First-principles data

| formula | symmetry | theory | remark | result |
|---|---|---|---|---|
| W2B3 | Imm2, No. 44 | MS2 | - | volume of the unit cell 96.44 Å³; number of atoms in the cell 10 |
| CaRh3B2 | P6/mmm, No. 191 | r2SCAN meta-GGA | - | unit-cell volume 78.00 Å³; number of formula units Z 1; volume per atom 13.00 Å³ |
| aragonite CaCO3 | Pnma | PBE+D3 | - | volume of the conventional unit cell (20 atoms) 226.4 Å³ |
| Hf6FeSe2 | P-62m, No. 189 | r2SCAN+rVV10 | - | volume of the unit cell (9 atoms) 165.7 Å³; volume per atom 18.41 Å³ |
| BaSrTi2O6 | P4/mmm, No. 123 | MACE-MPA-0 (machine-learned potential) | - | unit cell volume 126.9 Å³; number of atoms in the cell 10 |
| Mg2Zr2Au2AgZn | P-4m2 | mBEEF | - | unit cell volume (Z = 1) 145.5 Å³ |
| HfTe7S8O32 | P1, No. 1 | HSE06 hybrid DFT | - | cell volume V (Z = 1) 747.4 Å³ |
| La4RuIr | Cmmm, No. 65 | vdW-DF | - | cell volume 413.1 Å³; number of atoms in the cell 12 |
| BiSb2O6 | C2/c | r2SCAN meta-GGA | - | unit cell volume (Z = 8) 939.6 Å³ |
| Cu2Br3 | R-3c, No. 167 | DFT (PBE) | doubtful | unit cell volume (hexagonal axes, 30 atoms) 681.8 Å³ |
| SrNiSi2 | R-3m, No. 166 | DFT (PBEsol) | - | conventional cell volume (hexagonal axes, Z = 3) 221.9 Å³ |
| Zr4CuO2 | Cmcm | r2SCAN+rVV10 | - | volume of the conventional unit cell 420.8 Å³; number of formula units Z 4 |